TaCaNO2 (space group I4/mcm); GAM; conventional cell volume (Z = 4) 250.1 Å³
vanadium sulfide (V5S4) (space group I4/m); DFT (PBEsol); conventional cell volume (Z = 2) 244.7 Å³
Bi2Se (space group P-3m1); DFT (PBE); conventional cell volume 381.7 Å³; number of atoms in the cell 12
intermetallic TaNbW10 (space group P-1); hybrid DFT (HSE06); conventional cell volume 193.2 Å³; number of formula units Z 1
gamma-titanium aluminide; HSE12+SOC; conventional cell volume 31.92 Å³; number of formula units Z 1
intermetallic La2Co5Ni5 (space group Pmmm); DFT (r2SCAN); conventional cell volume (12 atoms) 172.7 Å³
PdAsSe (space group C2/c); r2SCAN+rVV10; conventional cell volume 511.2 Å³; number of formula units Z 8
lithium manganese niobium oxide (LiMn3Nb8O16) (space group P2); DFT (r2SCAN); conventional cell volume 325.9 Å³; number of formula units Z 1; volume per atom 11.64 Å³